First-principles data

Crystal; Symmetry; Theory; Remark; Result
Fe2TaB4; No. 71; SevenNet-0 (machine-learned potential); -; "cell volume V 122.5 Å³; number of atoms in the cell 14"
Cs3Sb2Br9 (cesium antimony bromide); No. 164; r2SCAN+rVV10; -; "cell volume V (Z = 1) 512.8 Å³; volume per atom 36.63 Å³"
bcc indium; -; PET-OMat-S (machine-learned potential); -; cell volume V (2 atoms) 55.31 Å³
TiO2 (titania); No. 160; rev-vdW-DF2; -; cell volume V (hexagonal axes, Z = 3) 103.4 Å³
Sn4S2Se5Te; No. 156; LDA; -; "cell volume V 290.9 Å³; number of formula units Z 1"
Hg2MnTe3; No. 8; LDA; -; "cell volume V 373.3 Å³; number of formula units Z 2"
Ni5Te4O12Br2; No. 15; r2SCAN+U+rVV10; -; cell volume V (92 atoms) 1401 Å³
Ga7In2BN10; No. 1; PBEsol; doubtful: it relaxed to a cell whose proportions differ from the given one's by over 8%; "cell volume V 228.0 Å³; number of atoms in the cell 20; volume per atom 11.40 Å³"
Sn2Ca4SeS7; No. 6; PBEsol; -; "cell volume V 316.5 Å³; number of atoms in the cell 14"
monoclinic GaInO3; -; PBE; -; "cell volume V 255.6 Å³; number of formula units Z 4"
Zn3Hg4MgTe8; No. 156; PBEsol; -; "cell volume V 510.3 Å³; number of formula units Z 1"
InSe (indium monoselenide); No. 194; r2SCAN; -; cell volume V (4 atoms) 101.7 Å³
perovskite lanthanum rhodate; -; r2SCAN+rVV10; -; cell volume V (20 atoms) 248.4 Å³
TaNbC2; P-3m1; PBEsol; -; "cell volume V 46.27 Å³; number of atoms in the cell 4"
TiSi3O8; No. 47; PET-OMAD-S (machine-learned potential); -; cell volume V (12 atoms) 102.2 Å³
NiSi (nickel monosilicide); No. 15; PBEsol; -; "cell volume V 178.8 Å³; number of formula units Z 8"
Pt4Ni2Ge3; No. 38; PBE; -; cell volume V (18 atoms) 268.3 Å³
Sc2PSe; No. 123; PET-OMAD-S (machine-learned potential); -; "cell volume V 75.17 Å³; number of atoms in the cell 4"
In3Sb2As; P3m1; SevenNet-l3i5 (machine-learned potential); -; cell volume V (6 atoms) 205.7 Å³
MnErSi; No. 129; r2SCAN; -; "cell volume V 112.0 Å³; number of atoms in the cell 6"
Hf2TaC2N; P-3m1; PBEsol; -; cell volume V (Z = 1) 69.10 Å³
Ti3ZrC2S2; No. 156; LDA; -; "cell volume V 100.1 Å³; number of formula units Z 1"
Sc3Ti2N4; P-3m1; rev-vdW-DF2; -; cell volume V (9 atoms) 105.6 Å³
V2Fe; P-3m1; r2SCAN; -; "cell volume V 71.47 Å³; number of atoms in the cell 6"
CuPt-ordered Ga0.5Al0.5As; -; HSEsol; -; cell volume V (hexagonal axes, 12 atoms) 269.2 Å³
OsFe2MnTaGe; No. 36; r2SCAN+rVV10; -; "cell volume V (24 atoms) 333.8 Å³; volume per atom 13.91 Å³"
AgRe2; No. 69; r2SCAN+rVV10; -; "cell volume V 187.9 Å³; number of atoms in the cell 12"
RbKAg2Se2; P-3m1; optPBE-vdW; -; "cell volume V 176.6 Å³; number of atoms in the cell 6"
WCoF6; No. 148; HSE12s; -; cell volume V (hexagonal axes, Z = 3) 340.6 Å³
CuAu-ordered In0.5Ga0.5P; No. 115; GFN1-xTB (tight binding); -; "cell volume V 96.30 Å³; number of atoms in the cell 4"
C17H18O; No. 2; r2SCAN+rVV10; -; "cell volume V 621.4 Å³; number of formula units Z 2"
ZrHfSi2O8; No. 119; SevenNet-l3i5 (machine-learned potential); -; "cell volume V 267.7 Å³; number of formula units Z 2; volume per atom 11.15 Å³"